Calculated properties

* coesite (SiO2) (C2/c), B on Si's site, site 8f at 0.22 0.41 0.46, in the growth that favours it most: r2SCAN with HSE06 band edges (remark: further charges may be stable) formation energy with Fermi level at valence band top (charge 0) 1.82 eV, formation energy with Fermi level at valence band top (charge -1) 4.48 eV
* monoclinic Cu2SiTe3 (Cc), interstitial H: DD-RSH-CAM transition level above valence band (0/-1) 0.03 eV, transition level below conduction band (0/-1) 0.92 eV